Calculated properties

At the r²SCAN level, MAX-phase V<sub>2</sub>GaC shows a mean linear thermal expansion at 300 K of 7.5 ppm/K, a mean linear thermal expansion from 300 to 1000 K of 8.7 ppm/K, a fully quasi harmonic thermal expansion at 300 K of 7.7 ppm/K, an electrons part of thermal expansion of 0.1 ppm/K, a mean Gruneisen parameter at 300 K of 1.48 and a thermal pressure at 300 K of 4.1 MPa/K.
According to r²SCAN, lithium tantalum niobium oxide (Li<sub>8</sub>TaNb<sub>7</sub>O<sub>24</sub>) in R3 has a mean linear thermal expansion at 300 K of 11.9 ppm/K, a mean linear thermal expansion from 300 to 1000 K of 13.9 ppm/K, a fully quasi harmonic thermal expansion at 300 K of 12.7 ppm/K, a mean Gruneisen parameter at 300 K of 1.35, a thermal pressure at 300 K of 4.0 MPa/K and a zero point swelling of 1.09 % of volume.
According to r²SCAN, BaAgSeF in P4/nmm has a mean linear thermal expansion at 300 K of 21.0 ppm/K, a mean Gruneisen parameter at 300 K of 1.84, a thermal pressure at 300 K of 3.2 MPa/K, a zero point swelling of 0.54 % of volume, a volume at 300 K of 22.95 Å³/atom and a density at 300 K of 6.21 g/cm³.